Simulation summary

## SrZnSb2 in Pnma
r2SCAN+rVV10, with independent particles results
thin-film extinction coefficient (k) at λ = 193 nm: 2.05
optical constant n of the film at a wavelength of 193 nm: 0.84

## antiperovskite Mn3PdN in Pm-3m
r2SCAN, with independent particles results
thin-film extinction coefficient (k) at λ = 193 nm: 1.71
optical constant n of the film at a wavelength of 193 nm: 1.61

## orthorhombic CoRu in #51
r2SCAN, with independent particles results
thin-film extinction coefficient (k) at λ = 193 nm: 2.22
optical constant n of the film at a wavelength of 193 nm: 0.92
thickness for OD 3 at 193 nm: 51 nm

## triclinic NaCa3Gd4Ti3Ta4NbO28 in #1
r2SCAN with the gap of HSE06, with independent particles results
thin-film extinction coefficient (k) at λ = 193 nm: 0.71
optical constant n of the film at a wavelength of 193 nm: 2.45

## β-Cu2V2O7 in #15
r2SCAN+U with the gap of HSE06, with independent particles results
thin-film extinction coefficient (k) at λ = 193 nm: 1.11
optical constant n of the film at a wavelength of 193 nm: 2.29